Simulation summary

crystal; symmetry; theory; mean atomic volume [Å3/atom]
TiZr2ScN4; #10; r2SCAN meta-GGA; 11.2
CrFe3Pd6; P21/m; r2SCAN meta-GGA; 14.3